First-principles data

The Y–La complex (Y<sub>Ca</sub>–La<sub>Ca</sub>) in cubic CaF<sub>2</sub> was studied in DFT (r2SCAN) (remark: the host may rearrange around La_Ca–Y_Ca(-1); the host may rearrange around La_Ca–Y_Ca(-2); at or just beyond a band edge in HSE06), where its transition level above valence band (-1/-2) equals 8.35 eV.

The Si–N complex (Si<sub>Hf</sub>–N<sub>O</sub>) in orthorhombic HfO<sub>2</sub> (No. 29) was studied in DFT (r2SCAN) (remark: some electrons of N_O–Si_Hf(-2) may be the host's own), where its transition level above valence band (-1/-2) equals 4.46 eV.

Within r2SCAN with HSE06 band edges, Sn on the Zn site in ordered inverse spinel Zn<sub>2</sub>SnO<sub>4</sub> (No. 91) (crystallographic site 4a located at 0, 0.22, 0) (remark: further charges may be stable) is found to have a transition level above valence band (+2/+1) of 3.15 eV, a transition level below conduction band (+2/+1) of 0.11 eV, a transition level above valence band (+1/0) of 3.23 eV and a transition level below conduction band (+1/0) of 0.03 eV.

The Zn vacancy in alpha-Zn<sub>2</sub>V<sub>2</sub>O<sub>7</sub> was studied in r2SCAN with HSE06 band edges, where its transition level above valence band (+3/+2) equals 0.21 eV, its transition level below conduction band (+3/+2) equals 3.83 eV, its transition level above valence band (+2/+1) equals 0.36 eV and its transition level below conduction band (+2/+1) equals 3.67 eV.

Within hybrid DFT (HSE06), Al-site Ti in orthorhombic Ba<sub>3</sub>AlF<sub>9</sub> (No. 62) is found to have a transition level above valence band (+1/0) of 4.40 eV, a transition level below conduction band (+1/0) of 4.55 eV, a transition level above valence band (0/-1) of 6.83 eV, a transition level below conduction band (0/-1) of 2.12 eV, a transition level above valence band (-1/-2) of 8.27 eV and a transition level below conduction band (-1/-2) of 0.68 eV.

Within DD-RSH-CAM, S-site Br in monoclinic Bi<sub>2</sub>AsS<sub>2</sub> (No. 12) (atomic position 4i: 0.47, 0, 0.76) is found to have a transition level above valence band (+1/0) of 0.55 eV and a transition level below conduction band (+1/0) of 0.00 eV.

Hf-site Al in orthorhombic Er<sub>2</sub>HfS<sub>5</sub> (No. 62) was studied in r2SCAN with HSE06 band edges (remark: further charges may be stable; 4f levels left out), where its transition level above valence band (+1/-1) equals 0.79 eV and its transition level below conduction band (+1/-1) equals 1.28 eV.

Within hybrid DFT (HSE06), O-site N in tetragonal Ca<sub>2</sub>Ge<sub>7</sub>O<sub>16</sub> (No. 117) (atomic position 8i: 0.07, 0.86, 0.34) is found to have a transition level above valence band (0/-1) of 2.61 eV and a transition level below conduction band (0/-1) of 2.50 eV.

Cl on O's site in RbIO4 (I41/a) was studied in hybrid DFT (HSE06), where its transition level above valence band (+1/-1) equals 2.60 eV and its transition level below conduction band (+1/-1) equals 1.96 eV.

Sr-site Li in triclinic Sr<sub>2</sub>Sc<sub>2</sub>(B<sub>2</sub>O<sub>5</sub>)(BO<sub>3</sub>)<sub>2</sub> (No. 2) was studied in DD-RSH-CAM (remark: further charges may be stable), where its transition level above valence band (0/-1) equals 2.48 eV and its transition level below conduction band (0/-1) equals 6.23 eV.

Within r2SCAN with HSE06 band edges, the Ti vacancy in hexagonal BaTiO<sub>3</sub> (No. 194) (4f position, fractional coordinates 1/3, 2/3, 0.65) (remark: The perfect crystal gains by a distortion that a defect or a carrier set off in another calculation, so it is probably unstable at 0 K, and these numbers are for the undistorted form) is found to have a transition level above valence band (+2/+1) of 0.36 eV, a transition level below conduction band (+2/+1) of 2.95 eV, a transition level above valence band (+1/0) of 0.79 eV, a transition level below conduction band (+1/0) of 2.53 eV, a transition level above valence band (0/-4) of 0.97 eV and a transition level below conduction band (0/-4) of 2.34 eV.

The Ga vacancy in monoclinic Cu<sub>2</sub>Ga<sub>2</sub>Se<sub>3</sub>S (No. 5) was studied in r2SCAN with HSE06 band edges (remark: further charges may be stable), where its transition level above valence band (-1/-2) equals 0.39 eV, its transition level below conduction band (-1/-2) equals 1.15 eV, its transition level above valence band (-2/-3) equals 0.75 eV and its transition level below conduction band (-2/-3) equals 0.79 eV.

The Se vacancy in tetragonal LaCuOSe (No. 129) was studied in hybrid DFT (HSE06), where its transition level above valence band (+2/0) equals 0.52 eV, its transition level below conduction band (+2/0) equals 2.19 eV, its transition level above valence band (0/-1) equals 2.27 eV, its transition level below conduction band (0/-1) equals 0.45 eV, its transition level above valence band (-1/-2) equals 2.28 eV and its transition level below conduction band (-1/-2) equals 0.43 eV.

Within hybrid DFT (HSE06), the S vacancy in 2H-MoSeS is found to have a transition level above valence band (0/-1) of 0.96 eV and a transition level below conduction band (0/-1) of 0.40 eV.

Within r2SCAN with HSE06 band edges, the Ta vacancy in orthorhombic TaO(PO<sub>4</sub>) (No. 62) (remark: further charges may be stable; By its imaginary polar vibration the perfect crystal would distort at 0 K, and these numbers are for the undistorted form) is found to have a transition level above valence band (-1/-3) of 2.53 eV, a transition level below conduction band (-1/-3) of 2.03 eV, a transition level above valence band (-3/-5) of 2.94 eV and a transition level below conduction band (-3/-5) of 1.62 eV.

Within hybrid DFT (HSE06), Mo on Ta's site in BaTaF7 (Pa-3) is found to have a transition level above valence band (+1/0) of 3.80 eV, a transition level below conduction band (+1/0) of 4.26 eV, a transition level above valence band (0/-1) of 5.18 eV and a transition level below conduction band (0/-1) of 2.88 eV.

Interstitial H in Ba13Sn8Si6As22 (I-42m) was studied in r2SCAN+rVV10 with HSE06 band edges, where its transition level above valence band (+1/-1) equals 0.72 eV and its transition level below conduction band (+1/-1) equals 0.45 eV.

Within r2SCAN+rVV10 with HSE06 band edges, Li on Cd's site in MgCdTe2 (Pmc21) (remark: further charges may be stable) is found to have a transition level above valence band (0/-1) of 0.34 eV and a transition level below conduction band (0/-1) of 2.07 eV.

Interstitial S in MgHg2S3 (Imm2) was studied in hybrid DFT (HSE06) (remark: further charges may be stable), where its transition level above valence band (+4/+2) equals 0.05 eV, its transition level below conduction band (+4/+2) equals 1.49 eV, its transition level above valence band (+2/0) equals 0.55 eV and its transition level below conduction band (+2/0) equals 0.99 eV.

Within hybrid DFT (HSE06), interstitial Dy in monoclinic Dy2O3 (C2/m) (remark: 4f levels left out) is found to have a transition level above valence band (+3/+2) of 4.59 eV, a transition level below conduction band (+3/+2) of 0.97 eV, a transition level above valence band (+2/+1) of 4.91 eV and a transition level below conduction band (+2/+1) of 0.65 eV.

Zr-site vanadium in monoclinic Zr<sub>3</sub>O<sub>3</sub>N<sub>2</sub> (No. 8) (crystallographic site 2a located at 0.67, 0, 0.19) was studied in r2SCAN with HSE06 band edges (remark: further charges may be stable), where its transition level above valence band (+1/0) equals 1.94 eV, its transition level below conduction band (+1/0) equals 1.94 eV, its transition level above valence band (0/-1) equals 2.29 eV, its transition level below conduction band (0/-1) equals 1.59 eV, its transition level above valence band (-1/-2) equals 3.44 eV and its transition level below conduction band (-1/-2) equals 0.44 eV.

Within hybrid DFT (HSE06), Si-site Sb in orthorhombic Ba<sub>2</sub>AgSi<sub>3</sub> (No. 70) (crystallographic site 16f, atomic coordinates (0.12, 0.47, 0.12)) is found to have a transition level above valence band (+1/0) of 0.16 eV and a transition level below conduction band (+1/0) of 0.01 eV.

Within DD-RSH-CAM, O vacancy in Hf3TiO8 (P-1) (site 2i at 0.43 0.66 0.92) (remark: further charges may be stable) is found to have a transition level above valence band (+2/+1) of 4.69 eV, a transition level below conduction band (+2/+1) of 1.22 eV, a transition level above valence band (+1/0) of 4.86 eV and a transition level below conduction band (+1/0) of 1.06 eV.

Interstitial Ag in amorphous Al<sub>25</sub>Si<sub>12.5</sub>O<sub>62.5</sub> (site-to-site average) was studied in DFT (r2SCAN) (remark: the same calculation in HSE06 failed its lab check; a learned potential made the glass), where its transition level above valence band (+2/+1) equals -0.42 eV, its transition level above valence band (+1/0) equals 3.61 eV, its transition level above valence band (0/-1) equals 3.32 eV and its transition level above valence band (+1/-1) equals 3.47 eV.

The Sn vacancy in 4H-SnS<sub>2</sub> was studied in hybrid DFT (HSE06) (remark: further charges may be stable), where its transition level above valence band (+4/+2) equals 0.71 eV and its transition level below conduction band (+4/+2) equals 1.44 eV.

Within r2SCAN with HSE06 band edges, O-site N in orthorhombic MgHf<sub>2</sub>O<sub>5</sub> (No. 63) (crystallographic site 8f, atomic coordinates (0, 0.31, 0.07)) (remark: further charges may be stable) is found to have a transition level above valence band (+3/+2) of 0.44 eV, a transition level below conduction band (+3/+2) of 6.01 eV, a transition level above valence band (+2/0) of 1.28 eV, a transition level below conduction band (+2/0) of 5.17 eV, a transition level above valence band (0/-1) of 2.13 eV and a transition level below conduction band (0/-1) of 4.32 eV.

Within hybrid DFT (HSE06), Te on the Zn site in Ca<sub>3</sub>Zn<sub>3</sub>Te<sub>2</sub>O<sub>12</sub> garnet (remark: further charges may be stable) is found to have a transition level above valence band (+4/+2) of 0.84 eV, a transition level below conduction band (+4/+2) of 3.39 eV, a transition level above valence band (+2/+1) of 2.99 eV, a transition level below conduction band (+2/+1) of 1.24 eV, a transition level above valence band (+1/0) of 3.42 eV and a transition level below conduction band (+1/0) of 0.81 eV.

Within r2SCAN with HSE06 band edges, the Cu vacancy in tetragonal CuZn<sub>2</sub>InSe<sub>4</sub> (No. 121) is found to have a transition level above valence band (0/-1) of 0.06 eV and a transition level below conduction band (0/-1) of 1.37 eV.

Interstitial Ti in amorphous Ga2O3 (mean over sites) was studied in hybrid DFT (HSE06) (remark: this method failed its lab check; a learned potential made the glass; only 3 of 6 sites gave a value), where its transition level above valence band (+1/0) equals 4.07 eV, its transition level below conduction band (+1/0) equals -0.35 eV, its transition level above valence band (+2/0) equals 3.77 eV and its transition level below conduction band (+2/0) equals -0.05 eV.

The vacancy–Sn complex (V<sub>In</sub>–Sn<sub>In</sub>) in monoclinic InGaZnO<sub>4</sub> (No. 10) (ordered alloy) was studied in DFT (r2SCAN), where its transition level above valence band (-1/-2) equals 0.44 eV.

Within r2SCAN with HSE06 band edges, O-site C in orthorhombic Y<sub>2</sub>WO<sub>6</sub> (No. 19) (crystallographic site 4a located at 0.18, 0.64, 0.82) (remark: further charges may be stable) is found to have a transition level above valence band (+4/+3) of 2.79 eV, a transition level below conduction band (+4/+3) of 2.20 eV, a transition level above valence band (+3/+2) of 2.90 eV, a transition level below conduction band (+3/+2) of 2.09 eV, a transition level above valence band (+2/0) of 2.91 eV and a transition level below conduction band (+2/0) of 2.08 eV.

Within DD-RSH-CAM, Na on B's site in Al7BN8 (Cm) is found to have a transition level above valence band (+1/0) of 1.37 eV, a transition level below conduction band (+1/0) of 4.59 eV, a transition level above valence band (0/-2) of 2.13 eV and a transition level below conduction band (0/-2) of 3.83 eV.